Simulation summary

Boltzmann equation in the hybrid HSE06, with As's mass set to 121.8 gives CuPt-ordered GaAlAs2 in R3m (temperature: 300, mass of: As, mass: 121.8) a κC/(κP + κC) at T = 300 K (phonon BTE, HSE06, mass substitution on one element) of 0.13 %, a relative contribution of four-phonon processes to the scattering of heat-carrying modes at 300 K, from the HSE06 Boltzmann transport equation with the atomic mass of one element modified of 11.3 %, a Λ50% of κL accumulation (300 K, BTE, HSE06, one element's mass changed) of 550.2 nm, a κ_lat(300 K) along the a axis from the BTE with HSE06 force constants and mass substitution on one element of 54.16 W/m-K, a HSE06 phonon thermal conductivity in the b direction at 300 K from Boltzmann transport theory with one element's mass artificially altered of 54.16 W/m-K and a lattice thermal conductivity along the c axis at 300 K (BTE, HSE06) with the atomic mass of one element altered of 48.58 W/m-K.